[WC] Zr5Mo (C2/m), +2.4% biaxial strain in the (001) plane, other dimensions held: calculated Eg = 0.00 eV
[r²SCAN] Ba2Pd2Ga (C2/c): interband ε2 at 3 eV = 7.9, interband ε2 at 5 eV = 4.9
[HSE06+D3] C18H12P4 (P-1), at 1 GPa: calculated Eg = 1.16 eV
[r²SCAN+rVV10] Ba2Cd2As3 (C2/m): average partial charge on barium by Bader partitioning = 1.32 e, average partial charge on cadmium by Bader partitioning = 0.41 e, average partial charge on arsenic by Bader partitioning = -1.16 e
[r²SCAN+rVV10 shifted to the HSE06 gap] RbSn2BrCl4 (I4/mcm): n(0) = 2.07, ε_inf = 4.29, refractive index at 589 nm = 2.17, long-wavelength refractive-index anisotropy = 0.138, optical anisotropy Δn (589 nm) = 0.194, Abbe number Vd = 13
[HSE06] trisodium borate (P2_1/c): calculated smallest direct band-gap energy Eg,dir = 4.92 eV
[r²SCAN] ZrPd7Sn2 (I4/mmm): 5p-projected electron count per Sn site in the occupied bands = 2.6, centre of gravity of the occupied Sn 5p states with respect to the Fermi energy = -3.47 eV
[r²SCAN] La2Ni6Al (P-3m1): 3p-projected electron count per Al site in the occupied bands = 2.2, centre of gravity of the occupied Al 3p states with respect to the Fermi energy = -3.16 eV
[r²SCAN] Pd6Cu5Zn (Cmmm): optical reflectivity R at 450 nm = 56 %, optical reflectivity R at 550 nm = 62 %, optical reflectivity R at 633 nm = 63 %, optical reflectivity R at 650 nm = 63 %
[r²SCAN] MoCoNi2 (Cmcm): ΔEf = 0.03 eV per atom
[HSE06 + spin-orbit coupling] K2PtCl4 (P4/mmm), holes: S (600 K, doping 1e+18 cm⁻³) = 767 uV/K, S (600 K, doping 1e+19 cm⁻³) = 568 uV/K, S (600 K, doping 1e+20 cm⁻³) = 369 uV/K, S (600 K, doping 1e+21 cm⁻³) = 167 uV/K
[r²SCAN+rVV10] TcCl2F2 (Immm): 4d-projected electron count per Tc site in the occupied bands = 5.0, mean energy of the filled technetium 4d states measured from the valence band edge = -3.64 eV, 3p-projected electron count per Cl site in the occupied bands = 5.1, mean energy of the filled chlorine 3p states measured from the valence band edge = -3.63 eV, 2p-projected electron count per F site in the occupied bands = 5.5, mean energy of the filled fluorine 2p states measured from the valence band edge = -3.70 eV
[r²SCAN+SOC] lead(IV) sulfide (I4/mcm), +2.4% uniaxial strain along [100]: mean atomic volume = 23.9 Å3/atom
[r²SCAN+rVV10] cubic TaN (100)/HgCdO2 (010) stack: minimum distance across the interface d_min = 1.74 Å, interface dipole = -1.13 eV
[r²SCAN] Y2AgCuO4 (P-6m2): energy above the ground-state hull = 76 meV/atom, cohesion energy = 5.83 eV per atom, crystallographic density Dx = 5.39 g/cm3
[r²SCAN] ordered Ba0.25Ca0.75Al2 (R3m): modulus of rigidity = 37.7 GPa, Young's modulus E = 92.0 GPa, ν = 0.22, crystallographic density Dx = 2.93 g/cm3, B = 54.4 GPa, universal elastic anisotropy index = 0.02
[r²SCAN] LaRu4Sb12 (Im-3), dilute Cu impurity (remark: it replaces Ru; with a chemical potential of -0.98 eV for the replaced atom): ΔH_sol (elemental solute reference) = -0.43 eV
[r²SCAN shifted to the HSE06 gap] chalcopyrite CuGaSe2 (I-42d): n(0) = 2.86, ε_inf = 8.16, refractive index at 589 nm = 3.18, long-wavelength refractive-index anisotropy = 0.010, optical anisotropy Δn (589 nm) = 0.062, absorption threshold for vertical transitions at α = 1 μm⁻¹ = 1.44 eV; vs measured: refractive index = 2.97 (single crystal, at 810 nm, at 1.53 eV), electronic permittivity = 7.3 (chalcopyrite, from refractive index squared), size of the birefringence = 0.007 (ne > no)
[r²SCAN] Mg8Ag6Zn (R-3): mean atomic volume = 20.3 Å3/atom
[r²SCAN] VMn5Al4 (P4/mmm): absorption cross section per unit volume of a small sphere in water from 400 to 700 nm = 14 μm²/μm³, absorption cross section per unit volume of a small sphere in water from 700 to 1350 nm = 6.8 μm²/μm³
[r²SCAN] Cu3SeS (P6_3mc): CIE 1976 lightness = 52, CIELAB red-green coordinate a* = -10, CIELAB b* = -7, colour coordinate C* (CIELAB) = 13
[r²SCAN] Ca6AgIn2 (P-3m1): Vzz at the Ag nucleus = 6.81 ×10²¹ V/m², asymmetry parameter of the electric field gradient at Ag = 0.00
[HSE06] ordered GaP0.5Sb0.5 (R3m), +1.2% biaxial strain in the (0001) plane: mean atomic volume = 25.0 Å3/atom
[r²SCAN] V5Al2C3 (R-3m) (remark: metallic, and in good metals electrons carry most of the heat): bulk/shear modulus ratio = 1.32, longitudinal sound velocity vL = 8.89 km/s, transverse sound velocity = 5.46 km/s, vm = 6.02 km/s, θ_Debye = 800 K, minimum lattice thermal conductivity κ_min = 2.2 W/mK